CdInVCl6 in C2 by r²SCAN+U+rVV10 => formation energy -1.3 eV/atom
Y2FeSi4 in Amm2 by r2SCAN => elastic constant (C44) 66.7 GPa, elastic constant (C55) 69.7 GPa, elastic constant (C66) 65.4 GPa
NaTlGeF6 in P312 by r2SCAN => field gradient Vzz (Ge) 0.41 ×10²¹ V/m², field gradient's asymmetry (Ge) 0.00, quadrupole coupling size (Ge) 1.95 MHz, highest NQR line (Ge) 0.325 MHz, field gradient Vzz (F) 13.4 ×10²¹ V/m², field gradient's asymmetry (F) 0.10
Ca3(BO3)2 in Pnnm by r2SCAN => electron mass (along b) 0.53 m_e, electron mass (along c) 0.55 m_e, electron mass (along a) 0.70 m_e
Cs3Nd2BiSe6 in C2/m by r²SCAN+rVV10 (remark: 4f levels left out) => energy above hull 2 meV/atom, density 5.58 g/cm³, formation energy with spin-orbit coupling -1.636 eV/atom
BaSnP2 in I-42d by HSE06 => computed band gap 1.4 eV
Sr2HfTiO6 in Fm-3m by r2SCAN (remark: has imaginary modes; without LO-TO splitting) => highest zone-center phonon frequency 861 cm-1
ordered GeSe0.25S0.75 in Pm, electrons in the conduction band by r²SCAN with spin–orbit coupling (remark: The undoped crystal's own electrons and holes change the coefficient by 10 μV/K or more up to 10¹⁸ per cm³ at 900 K, and the second set's often at heavier doping and lower temperature too. Those values hang on the gap, and on giving electrons and holes the same relaxation time. r2SCAN usually makes a gap too narrow. HSE06 gives these bands a gap of 1.05 eV) => Seebeck coefficient at 600 K (doping 1e+18 per cm³) -546 μV/K, Seebeck coefficient at 600 K (doping 1e+19 per cm³) -350 μV/K, Seebeck coefficient at 600 K (doping 1e+20 per cm³) -165 μV/K, Seebeck coefficient at 600 K (doping 1e+21 per cm³) -74 μV/K